Compound & Symmetry & Theory & Remark & Result \\
\hline
FeCu₂SiS₄ & I4̄2m, tetragonal & HSE06 & not the ground state & unit cell volume (16 atoms) 294.0 Å³; volume per atom 18.38 Å³ \\
Pb2CdSeTe2 & I4mm & PBE & - & unit cell volume (Z = 2) 375.3 Å³ \\
AgTlSe₂ & P3̄1m, trigonal & optB88-vdW & - & unit cell volume (Z = 6) 696.5 Å³ \\
Cs4RhO4 & I4/m & HSE06 & not the ground state & unit cell volume 455.5 Å³; number of atoms in the cell 18 \\
Bi₂Ba₅OS & P4/mmm, tetragonal & PBEsol & - & unit cell volume 323.9 Å³; number of formula units Z 1 \\
Cu₂Ac₂O₅ & Pbam, orthorhombic & r2SCAN+U & - & unit cell volume 484.9 Å³; number of atoms in the cell 36 \\
Al₂HfTi₃C₂ & P3m1, trigonal & PET-OMat-S (machine-learned potential) & - & unit cell volume 117.7 Å³; number of formula units Z 1 \\
MoV₈Ta & C2/m, monoclinic & r2SCAN & - & unit cell volume (Z = 2) 279.7 Å³; volume per atom 13.98 Å³ \\